Simulation summary

With DFT (r2SCAN), we obtain for CaIrO3-type MgGeO3 a conventional cell volume of 182.0 Å³ and a number of atoms in the cell of 20.
Calculations on Pt2Bi3Sb (R-3) with DFT (r2SCAN) yield a unit-cell volume (hexagonal axes) of 904.0 Å³ and a number of formula units Z of 6.
Calculations on Nb3W7 (C2/m) with DFT (r2SCAN) yield a cell volume V of 329.3 Å³ and a number of atoms in the cell of 20.
Calculations on Mo10B4AsP (I422) with r2SCAN+SOC yield a unit cell volume (32 atoms) of 402.9 Å³.
With SevenNet-l3i5 (machine-learned potential), we obtain for In3GaSb2As2 (Cm) a unit-cell volume of 501.7 Å³ and a number of atoms in the cell of 16.
Calculations on Sr2CoO3 (Immm) with DFT (r2SCAN) yield a unit cell volume of 172.3 Å³, a number of formula units Z of 2 and a volume per atom of 14.36 Å³.
Calculations on Cs2NaMnH6 (P-3m1) with r2SCAN+rVV10 yield a unit cell volume (Z = 1) of 181.6 Å³.
With DFT (r2SCAN), we obtain for K2TlVSe4 (I-42m) a volume of the conventional unit cell of 489.9 Å³ and a number of formula units Z of 2.
With PET-OMAD-S (machine-learned potential), we obtain for Ga3Al2P2As3 (Cm) a conventional cell volume of 434.9 Å³ and a number of atoms in the cell of 20.
With PBE+U, we obtain for CoTeO3 (Pnma) a cell volume of 247.0 Å³ and a number of formula units Z of 4.
With r2SCAN+U, we obtain for CoSO4 (Cmcm) a unit cell volume of 268.3 Å³ and a number of formula units Z of 4.
With PW91, we obtain for Be2RuPt (P4/mmm) a cell volume V (4 atoms) of 44.68 Å³ and a volume per atom of 11.17 Å³.
Calculations on CuNbO3 (R-3c) with DFT (r2SCAN) yield a unit cell volume (hexagonal axes) of 330.9 Å³ and a number of formula units Z of 6.
Calculations on LiSrSb (P4/nmm) with DFT (PBEsol) yield a volume of the conventional unit cell of 162.1 Å³ and a number of formula units Z of 2.
With EAM (force field), we obtain for TiAlCoCu2 (Cmcm) a unit cell volume (Z = 4) of 275.4 Å³.
With DFT (r2SCAN), we obtain for Co2Al2Se2S3 (C2) a cell volume of 382.9 Å³ and a number of formula units Z of 2.